First-principles data

According to PBE, Th2Ga (I4/mcm) has a unit-cell volume (12 atoms) of 333.2 Å³ and a volume per atom of 27.77 Å³.

According to PBEsol, AgBi3 (#65) has a conventional cell volume of 219.1 Å³ and a number of formula units Z of 2.